compound; space group; theory; result
LuWN3; R3c; DFT-PBEsol; unit-cell volume (hexagonal axes, Z = 6) 355.1 Å³
Y2Cu3Al2; C2/m; r2SCAN+SOC; "unit-cell volume 254.6 Å³; number of formula units Z 2"
ScRhPtAu; Pmmm; DFT-r2SCAN; unit-cell volume (4 atoms) 63.88 Å³
LuAuSi; P-6m2; DFT-r2SCAN; unit-cell volume (6 atoms) 114.3 Å³
Ta2WCu; P4/nmm; DFT-r2SCAN; "unit-cell volume 127.2 Å³; number of atoms in the cell 8"
Zn4Ni2GeO8; I4/mmm; DFT-PBEsol; "unit-cell volume 297.3 Å³; number of atoms in the cell 30; volume per atom 9.910 Å³"
W2Mo2CrN5; P3m1; MACE-MPA-0 (machine-learned potential); "unit-cell volume 193.4 Å³; number of atoms in the cell 20; volume per atom 9.670 Å³"
Mg9Sn5; R-3; DFT-r2SCAN; unit-cell volume (hexagonal axes, 84 atoms) 2016 Å³
Cs5Na6Sc36In27Te74; R3; r2SCAN+rVV10; "unit-cell volume (hexagonal axes) 13660 Å³; number of formula units Z 3"
Ba3Y2MoO9; P-3m1; DFT-HSE06; "unit-cell volume 230.3 Å³; number of formula units Z 1"
MgHfPtZn; P42/mmc; DFT-HSE06; unit-cell volume (8 atoms) 137.3 Å³
Cs2BaCdBi2; Pmc2_1; r2SCAN+rVV10; "unit-cell volume (Z = 2) 490.9 Å³; volume per atom 40.91 Å³"
Cs2TeI6; Fm-3m; SevenNet-0+D3(BJ) (machine-learned potential); "unit-cell volume 1585 Å³; number of formula units Z 4"
AgAu3Al4S2Te6; P1; DFT-PBEsol; "unit-cell volume (Z = 1) 433.9 Å³; volume per atom 27.12 Å³"
Li5MoBr8; Cmmm; r2SCAN+U; "unit-cell volume 663.6 Å³; number of atoms in the cell 28; volume per atom 23.70 Å³"
KBaAu2Al2; Cm; DFT-PBE; "unit-cell volume (12 atoms) 322.7 Å³; volume per atom 26.89 Å³"